Calculated properties

Task: estimate the DFT (LDA) result for In₂Cu₂AgAu₂ (C2/m).
Answer: calculated band gap 0.00 eV

Task: estimate the DFT (r2SCAN) result for Cr₄V₂Si₅ (Ibam).
Answer: site moments (V) 0.72 μB